With PBE+D3(BJ), we obtain for MgO (Fm-3m) a volume of the unit cell (Z = 4) of 74.44 Å³.
Calculations on monoclinic Co4Ni (C2/m) with MACE-MPA-0 (machine-learned potential) yield a unit cell volume (10 atoms) of 109.3 Å³.
With DFT (r2SCAN), we obtain for tetragonal Sc5Ge4 (P41212) a unit cell volume of 708.8 Å³ and a number of atoms in the cell of 36.
Calculations on orthorhombic V4Pd (Fmmm) with HSE03 yield a unit cell volume (20 atoms) of 269.3 Å³ and a volume per atom of 13.47 Å³.
Calculations on rhombohedral In6WO12 (R-3) with r²SCAN+rVV10 yield a cell volume (hexagonal axes, Z = 3) of 696.5 Å³.
Calculations on Mn3Co6Ga2Ge (P-3m1) with DFT (PBEsol) yield a cell volume V (12 atoms) of 134.4 Å³ and a volume per atom of 11.20 Å³.
With DFT (PBE), we obtain for monoclinic Lu2GaAlO6 (Cm) a unit-cell volume of 244.0 Å³ and a number of formula units Z of 2.
Calculations on hexagonal WMo3N4 (P-6m2) with DFT (LDA) yield a unit cell volume of 155.8 Å³ and a number of formula units Z of 2.
With DFT (LDA), we obtain for monoclinic TiTaAl4 (P2/m) a cell volume V of 184.1 Å³, a number of atoms in the cell of 12 and a volume per atom of 15.34 Å³.
With DFT (r2SCAN), we obtain for rhombohedral MgRuIr2Ga4 (R-3m) a cell volume V (hexagonal axes, Z = 3) of 341.5 Å³.
With DFT (r2SCAN), we obtain for monoclinic YGeO2(AsO4) (P21/m) a unit cell volume of 222.7 Å³ and a number of formula units Z of 2.
With hybrid DFT (HSE06), we obtain for monoclinic TiSiP2 (Pm) a cell volume (Z = 1) of 59.20 Å³.
With OFR2, we obtain for triclinic BeAl2Te3Se (P1) a unit cell volume (Z = 1) of 187.6 Å³ and a volume per atom of 26.80 Å³.
With DFT (PBE), we obtain for cubic BaCoGe (P213) a unit cell volume of 287.0 Å³ and a number of formula units Z of 4.
With RPBE, we obtain for NiAgIn (P63/mmc) a unit cell volume (6 atoms) of 107.5 Å³ and a volume per atom of 17.91 Å³.
With DFT (PBEsol), we obtain for Ti3Ru4Al (Pmmm) a unit-cell volume (Z = 1) of 111.1 Å³ and a volume per atom of 13.89 Å³.
With MACE-MPA-0 (machine-learned potential), we obtain for HfMo3W2N6 (P3m1) a cell volume of 124.1 Å³, a number of atoms in the cell of 12 and a volume per atom of 10.34 Å³.
Calculations on hexagonal Zr3CoNi2Si3 (P-62m) with hybrid DFT (HSE06) yield a conventional cell volume of 131.2 Å³, a number of atoms in the cell of 9 and a volume per atom of 14.58 Å³.
With DFT (PBEsol), we obtain for tetragonal WRh2Cu (I4/mmm) a cell volume V of 107.7 Å³ and a number of formula units Z of 2.
With vdW-DF-cx, we obtain for tetragonal Sc2As (P4/nmm) a conventional cell volume of 117.3 Å³ and a number of formula units Z of 2.
With PET-OMat-S (machine-learned potential), we obtain for rhombohedral Y3TlZnAs3P (R3m) a volume of the unit cell (hexagonal axes) of 872.3 Å³ and a number of formula units Z of 3.
Calculations on rhombohedral SbGaP2 (R3m) with PW91 yield a unit cell volume (hexagonal axes, 12 atoms) of 328.2 Å³.
With hybrid DFT (HSE06), we obtain for O′3-type Na3Co2SbO6 a cell volume V (24 atoms) of 266.4 Å³.
Calculations on orthorhombic Al2Ga2SbAs3 (Cmm2) with DFT (LDA) yield a volume of the conventional unit cell of 378.7 Å³ and a number of formula units Z of 2.
With rVV10, we obtain for monoclinic Mo2ReS3Se3 (Cm) a unit cell volume (18 atoms) of 358.7 Å³.
Calculations on Ag12Sb4S13 (I-43m) with DFT (r2SCAN) yield a unit cell volume of 1395 Å³ and a number of formula units Z of 2.
With DFT (r2SCAN), we obtain for trigonal KNi2S3 (P-3m1) a volume of the unit cell of 246.5 Å³, a number of formula units Z of 2 and a volume per atom of 20.54 Å³.
Calculations on orthorhombic CsKS2 (Imm2) with hybrid DFT (HSE06) yield a unit cell volume of 314.0 Å³, a number of formula units Z of 2 and a volume per atom of 39.25 Å³.
With PBEsol+D3, we obtain for monoclinic O2BrF (Cc) a volume of the unit cell (Z = 4) of 234.2 Å³.
With PET-MAD-S 1.6 (machine-learned potential), we obtain for orthorhombic TiNbSi4 (Amm2) a cell volume (Z = 2) of 172.7 Å³.
Calculations on 2H-Au with DFT (r2SCAN) yield a volume of the conventional unit cell of 35.12 Å³ and a number of atoms in the cell of 2.
Calculations on monoclinic NiGe2 (C2/m) with PET-OMat-S (machine-learned potential) yield a unit cell volume (12 atoms) of 186.2 Å³ and a volume per atom of 15.51 Å³.